compound & symmetry & method & result \\
\hline
AgTaWO₆ (silver tantalum tungsten oxide) & Ima2 & hybrid DFT (HSE06) & cell volume V (Z = 4) 556.9 Å³ \\
ScAl₃C₃ (scandium aluminum carbide) & P6₃/mmc & hybrid DFT (HSE06) & cell volume V (Z = 2) 161.3 Å³ \\
Au-Ni-In compound AuNiIn₂ & P3m1 & DFT-PBEsol & cell volume V (4 atoms) 75.48 Å³; volume per atom 18.87 Å³ \\
Ba2DySbO6 & Fm-3m & DFT (r2SCAN) & cell volume V (40 atoms) 602.7 Å³ \\